First-principles data

| Compound | Space group | Functional | Remark | Result |
|---|---|---|---|---|
| monoclinic Ge2O7SrTi | C2 | DFT-r2SCAN | signs depend on the cell's orientation | linear electrooptic coefficient r32 (ionic term) -4.55 pm/V; linear electrooptic coefficient r43 (ionic term) -3.62 pm/V; linear electrooptic coefficient r22 (ionic term) -2.92 pm/V; linear electrooptic coefficient r41 (ionic term) 1.81 pm/V; linear electrooptic coefficient r12 (ionic term) -2.06 pm/V; linear electrooptic coefficient r52 (ionic term) 1.12 pm/V |
| tetragonal AgF6InMg | P42nm | DFT-r2SCAN | signs depend on the cell's orientation | linear electrooptic coefficient r51 (ionic term) -0.28 pm/V; linear electrooptic coefficient r33 (ionic term) 0.00 pm/V; linear electrooptic coefficient r13 (ionic term) -0.33 pm/V |
| tetragonal LiNbO6W | P-421m | DFT-r2SCAN | signs depend on the cell's orientation | linear electrooptic coefficient r41 (ionic term) -56.1 pm/V; linear electrooptic coefficient r63 (ionic term) -0.44 pm/V |
| orthorhombic BaCu2SnSe4 (CBTSe) | Ama2 | r2SCAN and r2SCAN+rVV10 | signs depend on the cell's orientation | linear electrooptic coefficient r33 (ionic term) -0.12 pm/V; linear electrooptic coefficient r51 (ionic term) 0.80 pm/V; linear electrooptic coefficient r23 (ionic term) 0.82 pm/V; linear electrooptic coefficient r42 (ionic term) 0.80 pm/V; linear electrooptic coefficient r13 (ionic term) -0.34 pm/V |